[r2SCAN shifted to the HSE06 gap] LaAuOS [P2₁]: refractive index in the long-wavelength limit = 2.25, ion-clamped dielectric constant = 5.06, index of refraction at 589 nm = 2.36, optical anisotropy Δn in the long-wavelength limit = 0.105, Δn(589 nm) = 0.109, Abbe number = 15
[r²SCAN] Lu4Al2O9 [P21/c]: Lu 5d orbital occupancy per atom = 1.2, mean energy of the filled lutetium 5d states measured from the valence band edge = -2.51 eV, Lu 4f orbital occupancy per atom = 14, mean energy of the filled lutetium 4f states measured from the valence band edge = -1.53 eV, Al 3p orbital occupancy per atom = 0.7, mean energy of the filled aluminum 3p states measured from the valence band edge = -3.15 eV
[r2SCAN+U] Bi₄MnFe₃O₁₂ [P1]: maximum local moment m_max = 3.89 Bohr magnetons, μ0M = 0.05 T, lowest energy among non-FM spin configurations, referenced to FM = -138 meV per magnetic atom
[DD-RSH-CAM] Sr₄SbAsO [I4mm], vacant Sb site: (3+/2+) CTL above the VBM = 0.02 eV, (3+/2+) CTL below the CBM = 1.93 eV, (2+/1+) CTL above the VBM = 0.81 eV, (2+/1+) CTL below the CBM = 1.14 eV, (1+/0) CTL above the VBM = 1.94 eV, (1+/0) CTL below the CBM = 0.01 eV
[r2SCAN+D3(BJ)] GaPS₂Se₂ [C2]: electron effective mass m* = 0.71 m_e
[r2SCAN+rVV10] K₂AsBr₅ [I4mm]: energy above the convex hull = 35 meV atom⁻¹, atomization energy per atom = 2.75 eV/atom, D_calc = 3.43 g/cm^3
[r2SCAN+rVV10 with HSE06 band edges] BiSbS3 [Pnma], Bi vacancy: (3+/1+) CTL above the VBM = 0.38 eV, (3+/1+) CTL below the CBM = 1.48 eV, (1+/3−) CTL above the VBM = 0.83 eV, (1+/3−) CTL below the CBM = 1.02 eV
[r2SCAN shifted to the HSE06 gap] Ba4Y2Cu6O13 [Fmmm]: n (E ∥ a, λ = 589 nm) = 2.59, index of refraction for b-polarized light (589 nm) = 3.40, refractive index for 589 nm light polarised parallel to the c-axis = 2.23
[r2SCAN+rVV10] W₀.₂₅Mo₀.₇₅Se₂ [P6₃/mmc], chemically disordered alloy: mixing energy = -1.0 meV atom⁻¹, solid-solution interaction parameter W = -0.016 eV per shared site, D_calc = 7.39 g/cm^3, relative excess volume V^E/V_Vegard = 0.0 %
[r²SCAN] Pt₄CuGa [C2/m]: ρλ figure of merit along the worst transport axis = 12.1 ×10⁻¹⁶ Ω m²
[r2SCAN+rVV10 shifted to the HSE06 gap] K₃TaSe₄ [Pnma]: refractive index in the long-wavelength limit = 2.15, ion-clamped dielectric constant = 4.60, index of refraction at 589 nm = 2.30, optical anisotropy Δn in the long-wavelength limit = 0.030, Δn(589 nm) = 0.042, Abbe number = 9.2
[HSE] MgZnMnF₆(101̄0) slab [P3̄1c], outermost layer ZnF₂ (out of MgZnF₄), subsurface MgF₂ (out of MgZnF₄) and Mn₂F₄, from the bulk band edges: surface ionization potential (IP) = 7.16 eV
[GGA-PBEsol] LiGaSSe [I212121]: volume per atom = 21.3 Å³ per atom
[r²SCAN] LaPd₃Al₂ [P6/mmm]: ⟨q_Bader⟩(La) = 1.56 e, ⟨q_Bader⟩(Pd) = -1.55 e, ⟨q_Bader⟩(Al) = 1.55 e
[r²SCAN] Sr₂Ni₅Zn₅ [Pmmm]: N(EF) = 0.44 per eV per atom
[r²SCAN] Ti₃ZnIn [C2/m]: 44 component of the elastic stiffness tensor in Voigt notation = 48.4 GPa, 55 component of the elastic stiffness tensor in Voigt notation = 28.4 GPa, 66 component of the elastic stiffness tensor in Voigt notation = 65.6 GPa, 15 component of the elastic stiffness tensor in Voigt notation = -14.9 GPa, 25 component of the elastic stiffness tensor in Voigt notation = 40.8 GPa, 35 component of the elastic stiffness tensor in Voigt notation = -19.0 GPa